DFT results

Crystal, Space group, Theory, Remark, Result
Sc3Zn4Ge2, P-62m, DFT (r2SCAN), "metallic, and in good metals electrons carry most of the heat", B/G 1.40; speed of sound (longitudinal) 5.67 km s⁻¹; transverse speed of sound 3.43 km s⁻¹; average sound speed v_avg 3.79 km s⁻¹; Debye temperature 440 K; theoretical minimum κL 1.1 W/(m·K)
Fd-3m LaMg2(100) on Fm-3m TiC(100), -, r2SCAN+rVV10, -, work of separation W_sep 2.09 J m-2; shortest interatomic distance across the interface 2.16 Å; contact potential difference V_CPD -1.06 eV
As4O2SeS3, P1, HISS, -, computed E_gap 2.02 eV
Bi2VO4, C2/m, r2SCAN+U+rVV10, -, density 7.56 g/cm³; energy above the lowest-energy combination of other phases 50 meV atom⁻¹; density of states at the Fermi level 0.06 per eV per atom